Computed values

We ran r²SCAN on SnSi2O6 (space group C222) (remark: doubtful: the cell and its end members may not have kept one structure) and found that its enthalpy of mixing ΔH_mix from the P6222 end members SiO2 and SnO2 is 3.000 meV per atom.